Calculated properties

## Ti3CoPt2GeSi2 (Amm2, #38)
GGA-PBEsol results
unit cell volume: 255.8 Å³
number of atoms in the cell: 18